[HSE12s+SOC] monoclinic Cu10InSn (C2/m): unit cell volume = 329.4 Å³, number of atoms in the cell = 24
[GGA-PBEsol] half-Heusler CoMnSb (F-43m): unit cell volume (12 atoms) = 187.9 Å³
[EAM (force field)] hexagonal Co5Cu3 (P-6m2): unit cell volume (8 atoms) = 91.50 Å³, volume per atom = 11.44 Å³
[HSE] cubic HfSb (P2_13): unit cell volume = 175.8 Å³, number of formula units Z = 4
[WC] CsCl-type AgLi: unit cell volume = 30.38 Å³, number of formula units Z = 1
[PBEsol+D3(BJ)] hexagonal CdTe: unit cell volume = 132.9 Å³, number of formula units Z = 2
[MACE-MPA-0 (machine-learned potential)] BaScP (P4/nmm): unit cell volume (6 atoms) = 192.0 Å³
[TPSS] KI (Fm-3m): unit cell volume (8 atoms) = 378.7 Å³, volume per atom = 47.34 Å³